Computed values

1. Rb5Li6B11O22 [C2]: vdW-DF2 cell volume V (88 atoms) 1138 Å³
2. Ca6AlPbO2 [Fm-3m]: MACE-MPA-0 (machine-learned potential) cell volume V 933.3 Å³, number of atoms in the cell 40
3. NbGaF6 [No. 148]: GGA-PBEsol unit cell volume (hexagonal axes, Z = 3) 535.5 Å³
4. GeSi3O8 [No. 65]: rVV10 cell volume V 205.4 Å³, number of atoms in the cell 24
5. CaHfP [No. 129]: r2SCAN+rVV10 unit cell volume (6 atoms) 128.5 Å³, volume per atom 21.42 Å³
6. CsCl-type TiRu: DFT-LDA unit cell volume 27.56 Å³, number of atoms in the cell 2, volume per atom 13.78 Å³
7. GdY3Au4 [No. 6]: r²SCAN volume of the unit cell (8 atoms) 191.8 Å³, volume per atom 23.98 Å³
8. columbite iridium oxide: r²SCAN volume of the unit cell (12 atoms) 126.0 Å³
9. ScSbO4 [No. 14]: PET-OMAD-S (machine-learned potential) cell volume 142.5 Å³, number of atoms in the cell 12
10. Pd2PtCuHg2 [P3m1]: r²SCAN volume of the unit cell (6 atoms) 97.32 Å³
11. CsRb2CeCl6 [No. 146]: GGA-PBEsol unit cell volume (hexagonal axes, Z = 3) 1153 Å³
12. Bi2CdS4 [No. 12]: vdW-DF2 unit cell volume (28 atoms) 779.5 Å³
13. MgCd2SSe2 [No. 44]: MACE-MPA-0 (machine-learned potential) volume of the unit cell (12 atoms) 333.8 Å³
14. InAs [Cmc21]: GGA-PBE unit-cell volume (8 atoms) 235.2 Å³
15. ZnIn2GeO6 [No. 146]: HSE unit cell volume (hexagonal axes, 30 atoms) 337.1 Å³, volume per atom 11.24 Å³
16. MgZnO2 [No. 26]: AM05 cell volume V 96.23 Å³, number of formula units Z 2
17. Ca4Zr3O10 [No. 139]: MACE-MPA-0 (machine-learned potential) cell volume V (34 atoms) 495.9 Å³, volume per atom 14.59 Å³
18. ZrVP [No. 62]: r²SCAN unit cell volume (12 atoms) 183.4 Å³
19. SrAgO2 [Cmmm]: MACE-MPA-0 (machine-learned potential) cell volume (16 atoms) 255.7 Å³
20. YAl2Ge2 [No. 164]: r²SCAN unit cell volume 103.5 Å³, number of atoms in the cell 5
21. Mg8Hg3PdS12 [P1]: r²SCAN unit cell volume (24 atoms) 558.5 Å³, volume per atom 23.27 Å³
22. face-centered cubic titanium: SCAN cell volume V (4 atoms) 68.97 Å³, volume per atom 17.24 Å³
23. Fe3Sn4 [No. 12]: PET-OMat-S (machine-learned potential) unit cell volume 262.9 Å³, number of atoms in the cell 14
24. YPtSn [No. 186]: GGA-PBEsol conventional cell volume (Z = 2) 129.2 Å³, volume per atom 21.54 Å³